{"compound": "Sb5GaP5As", "space_group": "#25", "method": "DFT (r2SCAN)", "volume of the conventional unit cell (12 atoms) [Å³]": 321.8}
{"compound": "FrRb2Ag3Sb2", "space_group": "#166", "method": "DFT (r2SCAN)", "volume of the conventional unit cell (hexagonal axes) [Å³]": 847.5, "number of formula units Z": 3}
{"compound": "MgMnV(BO3)2", "space_group": "#34", "method": "DFT (r2SCAN)", "volume of the conventional unit cell (Z = 2) [Å³]": 214.7}
{"compound": "Fe2CoPt", "space_group": "I4/mmm", "method": "PET-OMat-S (machine-learned potential)", "volume of the conventional unit cell (8 atoms) [Å³]": 101.4, "volume per atom [Å³]": 12.68}
{"compound": "NaBiZn2Te4", "space_group": "#164", "method": "r2SCAN+rVV10", "volume of the conventional unit cell [Å³]": 244.6, "number of atoms in the cell": 8}
{"compound": "Nb4C3", "space_group": "R3m", "method": "DFT (r2SCAN)", "volume of the conventional unit cell (hexagonal axes, Z = 3) [Å³]": 262.5, "volume per atom [Å³]": 12.50}
{"compound": "K2CoAs2", "space_group": "#63", "method": "r2SCAN+rVV10", "volume of the conventional unit cell (Z = 4) [Å³]": 501.0, "volume per atom [Å³]": 25.05}
{"compound": "ZrVGe", "space_group": "#129", "method": "DFT (r2SCAN)", "volume of the conventional unit cell [Å³]": 101.9, "number of formula units Z": 2, "volume per atom [Å³]": 16.99}
{"compound": "Ti4InB4C", "space_group": "#160", "method": "DFT (r2SCAN)", "volume of the conventional unit cell (hexagonal axes) [Å³]": 330.6, "number of atoms in the cell": 30, "volume per atom [Å³]": 11.02}
{"compound": "Y3InTe", "space_group": "P21/m", "method": "r2SCAN+rVV10", "volume of the conventional unit cell [Å³]": 294.2, "number of formula units Z": 2, "volume per atom [Å³]": 29.42}
{"compound": "CaHN", "space_group": "#62", "method": "DFT (PBEsol)", "volume of the conventional unit cell [Å³]": 132.5, "number of formula units Z": 4}
{"compound": "RuRh", "space_group": "#5", "method": "DFT (PBEsol)", "volume of the conventional unit cell (12 atoms) [Å³]": 161.4}
{"compound": "TaIr", "space_group": "Cmcm", "method": "DFT (r2SCAN)", "volume of the conventional unit cell [Å³]": 131.3, "number of formula units Z": 4}
{"compound": "fcc barium", "method": "DFT (r2SCAN)", "volume of the conventional unit cell [Å³]": 268.6, "number of atoms in the cell": 4, "volume per atom [Å³]": 67.15}
{"compound": "Ruddlesden-Popper barium orthostannate", "method": "MS1", "volume of the conventional unit cell (Z = 2) [Å³]": 232.5}
{"compound": "Ga3Bi3Te4Se2", "space_group": "#2", "method": "DFT-LDA", "volume of the conventional unit cell (12 atoms) [Å³]": 330.4}
{"compound": "Ba3In2As4", "space_group": "#12", "method": "DFT (r2SCAN)", "volume of the conventional unit cell (18 atoms) [Å³]": 570.7}
{"compound": "LuFe6Ga6", "space_group": "#71", "method": "DFT (PBE)", "volume of the conventional unit cell [Å³]": 366.1, "number of atoms in the cell": 26, "volume per atom [Å³]": 14.08}
{"compound": "IrSbP", "space_group": "#14", "method": "r2SCAN+rVV10", "volume of the conventional unit cell [Å³]": 222.0, "number of formula units Z": 4}
{"compound": "Mg4TiAg5", "space_group": "#123", "method": "PET-OMat-S (machine-learned potential)", "remark": "doubtful: it relaxed to a cell whose proportions differ from the given one's by over 8%", "volume of the conventional unit cell [Å³]": 183.2, "number of atoms in the cell": 10}
{"compound": "LuGaAl2O6", "space_group": "#8", "method": "PET-OMat-S (machine-learned potential)", "volume of the conventional unit cell (Z = 2) [Å³]": 229.2, "volume per atom [Å³]": 11.46}
{"compound": "Al3InP2As2", "space_group": "#6", "method": "DFT (PBE)", "volume of the conventional unit cell [Å³]": 187.7, "number of formula units Z": 1, "volume per atom [Å³]": 23.47}
{"compound": "Ba4MgAu", "space_group": "#2", "method": "DFT (r2SCAN)", "volume of the conventional unit cell (12 atoms) [Å³]": 558.5}
{"compound": "indium bismuthide", "space_group": "#216", "method": "DFT (r2SCAN)", "volume of the conventional unit cell [Å³]": 308.2, "number of formula units Z": 4}